| Formula | Symmetry | Case | Theory | Remark | Result |
|---|---|---|---|---|---|
| Al₂Zn₃Te₆ | R3 | (022̄1) surface | r²SCAN+rVV10 | - | E_surf 0.54 J/m² |
| Sn₄NiCu | R3̄m | - | DFT-HSE06 | - | lowest Γ-point phonon frequency excluding acoustic modes (imaginary reported as negative) 65.66 cm⁻¹ |
| Au₃Zr | Pmmn | (021) surface, terminated by Au3Zr over Au3Zr | DFT-r2SCAN | - | isotropic part of the surface stress tensor (positive for tension) 1.7 N/m |
| Zn₃Ni₃As₄O₁₆ | P2₁/c | - | r²SCAN+U | - | bulk elastic modulus 76 GPa |
| NiLi₂O₂ | R3̄m | - | DFT-PBEsol | - | lowest Γ-point phonon frequency excluding acoustic modes (imaginary reported as negative) 213.5 cm⁻¹ |
| RuO₂F | Pnna | - | DFT-r2SCAN | - | largest on-site spin moment (sphere-integrated) 1.20 μB; ΔE (lowest non-altermagnetic order minus lowest altermagnetic order) -295 meV per magnetic atom |
| Bi₂Sr₂O₂Se₃ | C2/m | - | DFT-r2SCAN | - | distance to the convex hull 0.0 meV per atom; cohesive energy per atom 4.07 eV per atom; ρ_calc 6.42 g/cm3; E_form (SOC) -1.621 eV per atom |
| Hf2Zr4CN5 | Pmmm | neutral C-on-N antisite (site 2 of 3), 48-atom cell | HSE12s | - | electronic DOS in a window of about ±0.4 eV centered on the Fermi energy 0.265 states/eV per atom |
| ZnCdO₂ | P3m1 | - | strained cells' stresses (r²SCAN) | - | P-wave modulus (AMSET input) 153 GPa |
| GaAl4N5 | I-4 | - | DFT-PBEsol | - | elastic stiffness coefficient c13 155.3 GPa; elastic stiffness coefficient c33 283.5 GPa; elastic stiffness coefficient c44 172.1 GPa; Poisson's ratio from the Hill-averaged bulk and shear moduli 0.255; empirically predicted hardness HV 17.48 GPa; longitudinal acoustic velocity (polycrystalline average) 9.553 km s⁻¹ |
| Ir₃DyB₂ | P6/mmm | - | DFT-r2SCAN | - | EFG asymmetry parameter η at the B site 0.00 |
| GaCuSeS | I2₁2₁2₁ | - | DFT-r2SCAN | - | net spin moment 0.00 μB per atom |
| In₂Ag₂TeS₃ | C2 | - | r²SCAN + spin-orbit coupling | The undoped crystal's own electrons and holes change the coefficient by 10 μV/K or more up to 10¹⁹ per cm³ at 900 K, and the second set's often at heavier doping and lower temperature too. Those values hang on the gap, and on giving electrons and holes the same relaxation time. r2SCAN usually makes a gap too narrow. HSE06 gives these bands a gap of 1.29 eV | undoped Seebeck coefficient α at 600 K (scattering rate ∝ DOS) -616 uV/K; undoped Seebeck coefficient α at 900 K (scattering rate ∝ DOS) -391 uV/K |
| Ge₃SiTe₆ | P1 | - | r²SCAN's bands fitted to HSE06's (with spin-orbit coupling) | - | Eg used (HSE06+SOC) 1.64 eV |
| NbCs₃Cl₇ | P4/mbm | - | r²SCAN+rVV10 | - | hole effective mass along the c axis 6.5 m_e |
| Sr4CuFe3O12 | Im-3m | - | r²SCAN+U | - | n(Cu 3d) per atom summed over filled states 9.0; band center ε_3d − EF of occupied Cu states -3.98 eV; n(Fe 3d) per atom summed over filled states 5.6; band center ε_3d − EF of occupied Fe states -5.59 eV; n(O 2p) per atom summed over filled states 5.1; band center ε_2p − EF of occupied O states -2.27 eV |
| LaPO | P2₁/m | - | DFT-r2SCAN | - | shear modulus G 34 GPa; modulus of elasticity 89 GPa |
| Fe(110)/cubic C(110) | - | - | r²SCAN+rVV10 | - | minimum distance across the interface d_min 2.05 Å |
| C₃₄H₂₈CaN₂O₈P₂ | C2 | - | r²SCAN+rVV10 | - | Vzz at the Ca nucleus 2.22 ×10²¹ V/m²; EFG asymmetry parameter η at the Ca site 0.40; modulus of the calcium nuclear quadrupole coupling e²Qq/h 2.19 MHz; maximum calcium nuclear quadrupole resonance (NQR) frequency 0.462 MHz; Vzz at the P nucleus -7.11 ×10²¹ V/m²; EFG asymmetry parameter η at the P site 0.50 |
| NbAu2 on In2AsP(001) | - | - | r²SCAN with HSE06 band edges | this method failed its lab check | Schottky barrier Φn -0.02 eV; Schottky barrier Φp 0.77 eV |
| La2Zn3Al6 | P-62m | - | DFT-r2SCAN | - | real part of the dielectric constant at a wavelength of 633 nm 8.0; absorptive part ε2 of the complex permittivity for 633 nm light 42 |
| MnHo₆Te₂ | P6̄2m | - | r²SCAN+rVV10 | - | √⟨u_c²⟩ of Ho at 298 K 0.095 Å; u_rms of Ho perpendicular to c at 298 K 0.087 Å; √⟨u_c²⟩ of Mn at 298 K 0.083 Å; u_rms of Mn perpendicular to c at 298 K 0.113 Å; √⟨u_c²⟩ of Te at 298 K 0.093 Å; u_rms of Te perpendicular to c at 298 K 0.087 Å |
| NH₅AlBP₂O₉ | P2₁/c | - | DFT-r2SCAN | - | Vzz at the N nucleus -0.92 ×10²¹ V/m²; EFG asymmetry parameter η at the N site 0.48; modulus of the nitrogen nuclear quadrupole coupling e²Qq/h 0.454 MHz; maximum nitrogen nuclear quadrupole resonance (NQR) frequency 0.395 MHz; Vzz at the Al nucleus -0.68 ×10²¹ V/m²; EFG asymmetry parameter η at the Al site 0.34 |
| NbV2C2 | R-3m | - | DFT-r2SCAN | - | relative increase in electrical resistivity with temperature at 300 K 0.47 % per K; electrical resistivity at 77 K 1.1 uOhm cm; electrical resistivity ρ at 300 K of a 8 nm wire oriented along the most favourable of the three axes 30 uOhm cm; electronic mean free path λ at T = 300 K weighted by contribution to the current 6.7 nm; Drude relaxation time at 300 K 13 fs; κel at 300 K from the Wiedemann–Franz relation 43 W m-1 K-1 |